First-principles data

When a defect pair of an O vacancy and a Zn vacancy in IGZO in P2/m, no. 10 (alloy in an ordered configuration) is calculated with PBE0, the binding energy (V_{O}²⁺ + V_{Zn}²⁻ -> (V_{O}-V_{Zn})⁰, positive = bound) is 1.98 eV.

When a defect pair of a Cl atom occupying an O lattice site and a Sc atom occupying a Zr lattice site in m-zirconium dioxide is calculated with r²SCAN (remark: the host may rearrange around Cl_O(+3)), the binding energy (Cl_{O}³⁺ + Sc_{Zr}⁻ -> (Cl_{O}-Sc_{Zr})²⁺, positive = bound) is 1.35 eV.

When a defect pair of a Ti atom occupying a Si lattice site and a Si vacancy in 4H-silicon carbide is calculated with r²SCAN (remark: Ti_Si–v_Si(-4) may not be converged; Ti_Si–v_Si can rearrange into a lower defect; v_Si can rearrange into a lower defect), the binding energy (Ti_{Si}⁻ + V_{Si}³⁻ -> (Ti_{Si}-V_{Si})⁴⁻, positive = bound) is 0.57 eV.

We ran HSE on a defect pair of a C atom occupying a Si lattice site and the O self-interstitial in alpha-quartz silica in P3221, no. 154 (remark: the host may rearrange around C_Si–O_i(+2)) and found that its binding energy (C_{Si}⁺ + O_{i}⁺ -> (C_{Si}-O_{i})²⁺, positive = bound) is 1.54 eV.

When Cl on O's site next to a vacancy of O in alpha-Al2O3 in R-3c is calculated with r²SCAN (remark: the host may rearrange around Cl_O–v_O(-1); the host may rearrange around Cl_O(-1)), the binding energy (Cl_{O}⁻ + V_{O}⁰ -> (Cl_{O}-V_{O})⁻, positive = bound) is 2.26 eV.

We ran HSE on a defect pair of a Ge vacancy and an interstitial H atom in rutile germania (remark: the host may rearrange around v_Ge–H_i(0); v_Ge–H_i can rearrange into a lower defect; v_Ge(0) can rearrange into a lower defect; the host may rearrange around v_Ge(0); v_Ge can rearrange into a lower defect) and found that its binding energy (neutral defects, positive = bound) is 4.42 eV.

When a defect pair of a F atom occupying an O lattice site and a Sr atom occupying a Hf lattice site in monoclinic hafnia in P21/c, no. 14 is calculated with HSE (remark: the host may rearrange around F_O–Sr_Hf(+1); the host may rearrange around Sr_Hf(0)), the binding energy (F_{O}⁺ + Sr_{Hf}⁰ -> (F_{O}-Sr_{Hf})⁺, positive = bound) is 0.66 eV.

When a defect pair of a Li atom occupying a Zn lattice site and an interstitial H atom in zinc selenide is calculated with HSE, the binding energy (Li_{Zn}⁻ + H_{i}⁺ -> (Li_{Zn}-H_{i})⁰, positive = bound) is 0.77 eV and the binding energy (Li_{Zn}⁻ + H_{i}⁻ -> (Li_{Zn}-H_{i})²⁻, positive = bound) is -0.35 eV.

When Be on Ga's site next to Zr on Ga's site in beta-Ga2O3 in C2/m is calculated with PBE0, the binding energy (Be_{Ga}⁰ + Zr_{Ga}⁺ -> (Be_{Ga}-Zr_{Ga})⁺, positive = bound) is 0.10 eV and the binding energy (Be_{Ga}⁻ + Zr_{Ga}⁺ -> (Be_{Ga}-Zr_{Ga})⁰, positive = bound) is 0.62 eV.

We ran r²SCAN on B on Ga's site next to O on As's site in zinc-blende GaAs in F-43m and found that its binding energy (B_{Ga}⁰ + O_{As}⁺ -> (B_{Ga}-O_{As})⁺, positive = bound) is 0.20 eV.

When a defect pair of a Cu atom occupying a Zn lattice site and a Sn atom occupying a Zn lattice site in zinc oxide is calculated with PBE0, the binding energy (Cu_{Zn}⁰ + Sn_{Zn}²⁺ -> (Cu_{Zn}-Sn_{Zn})²⁺, positive = bound) is 0.18 eV and the binding energy (Cu_{Zn}⁰ + Sn_{Zn}⁺ -> (Cu_{Zn}-Sn_{Zn})⁺, positive = bound) is 0.72 eV.

We ran HSE on O on Se's site next to P on Se's site in 2H-WSe2 in P63/mmc and found that its binding energy (O_{Se}⁰ + P_{Se}⁰ -> (O_{Se}-P_{Se})⁰, positive = bound) is 0.02 eV and its binding energy (O_{Se}⁰ + P_{Se}⁻ -> (O_{Se}-P_{Se})⁻, positive = bound) is 0.05 eV.

When a defect pair of an interstitial F atom and an interstitial H atom in c-indium(III) oxide is calculated with r²SCAN (remark: F_i can rearrange into a lower defect), the binding energy (F_{i}⁻ + H_{i}⁺ -> (F_{i}-H_{i})⁰, positive = bound) is 0.84 eV.

When C on Si's site next to a vacancy of Si in β-Si3N4 in P63/m is calculated with r²SCAN (remark: the host may rearrange around C_Si–v_Si(-2); C_Si–v_Si can rearrange into a lower defect; v_Si can rearrange into a lower defect), the binding energy (C_{Si}⁰ + V_{Si}²⁻ -> (C_{Si}-V_{Si})²⁻, positive = bound) is 1.44 eV.

We ran r²SCAN on Ge on Al's site next to Y on Al's site in wurtzite AlN in P63mc (remark: the host may rearrange around Ge_Al–Y_Al(-1)) and found that its binding energy (Ge_{Al}⁻ + Y_{Al}⁰ -> (Ge_{Al}-Y_{Al})⁻, positive = bound) is 0.37 eV.

We ran r²SCAN on Zr on Sc's site next to a vacancy of O in cubic Sc2O3 in Ia-3 and found that its binding energy (Zr_{Sc}⁺ + V_{O}²⁺ -> (Zr_{Sc}-V_{O})³⁺, positive = bound) is -0.83 eV, its binding energy (Zr_{Sc}⁺ + V_{O}⁺ -> (Zr_{Sc}-V_{O})²⁺, positive = bound) is -0.42 eV, its binding energy (Zr_{Sc}⁺ + V_{O}⁰ -> (Zr_{Sc}-V_{O})⁺, positive = bound) is 0.11 eV, its binding energy (Zr_{Sc}⁰ + V_{O}⁰ -> (Zr_{Sc}-V_{O})⁰, positive = bound) is 0.47 eV, its binding energy (Zr_{Sc}⁻ + V_{O}⁰ -> (Zr_{Sc}-V_{O})⁻, positive = bound) is 0.42 eV and its binding energy (Zr_{Sc}⁻ + V_{O}⁻ -> (Zr_{Sc}-V_{O})²⁻, positive = bound) is 0.24 eV.

We ran r²SCAN on Si on Y's site next to Si on Y's site in cubic Y2O3 in Ia-3 (remark: the host may rearrange around Si_Y–Si_Y(0)) and found that its binding energy (Si_{Y}⁻ + Si_{Y}⁺ -> (Si_{Y}-Si_{Y})⁰, positive = bound) is 1.03 eV.

When a defect pair of a Te vacancy and a Zn vacancy in zinc telluride is calculated with r²SCAN (remark: v_Te can rearrange into a lower defect), the binding energy (V_{Te}²⁺ + V_{Zn}²⁻ -> (V_{Te}-V_{Zn})⁰, positive = bound) is 1.74 eV and the binding energy (V_{Te}⁰ + V_{Zn}²⁻ -> (V_{Te}-V_{Zn})²⁻, positive = bound) is 0.73 eV.

When Bi on Si's site next to interstitial C in diamond cubic Si in Fd-3m is calculated with HSE, the binding energy (Fermi energy at the valence band edge, positive = bound) is 0.11 eV and the binding energy (Fermi energy at mid-gap, positive = bound) is 0.44 eV.

When a defect pair of an Al atom occupying a Zr lattice site and an Al atom occupying a Zr lattice site in ordered Hf0.5Zr0.5O2 in Pc, no. 7 (alloy in an ordered configuration) is calculated with HSE, the binding energy (Al_{Zr}⁻ + Al_{Zr}⁻ -> (Al_{Zr}-Al_{Zr})²⁻, positive = bound) is 0.15 eV.

We ran HSE on a defect pair of a C atom occupying an As lattice site and a Sn atom occupying an In lattice site in CuAu-I ordered In0.5Ga0.5As in P-4m2, no. 115 (alloy in an ordered configuration) and found that its binding energy (C_{As}⁻ + Sn_{In}⁺ -> (C_{As}-Sn_{In})⁰, positive = bound) is 0.31 eV.

When a defect pair of an As atom occupying a Si lattice site and a Si vacancy in zinc-blende Si0.5Ge0.5 (alloy in an ordered configuration) is calculated with HSE (remark: As_Si–v_Si(-1) can rearrange into a lower defect), the binding energy (As_{Si}⁺ + V_{Si}²⁻ -> (As_{Si}-V_{Si})⁻, positive = bound) is 0.77 eV.

When a defect pair of an In vacancy and a P vacancy in indium phosphide is calculated with HSE (remark: v_In can rearrange into a lower defect), the binding energy (V_{In}⁻ + V_{P}⁺ -> (V_{In}-V_{P})⁰, positive = bound) is 2.38 eV and the binding energy (V_{In}³⁻ + V_{P}⁺ -> (V_{In}-V_{P})²⁻, positive = bound) is 2.04 eV.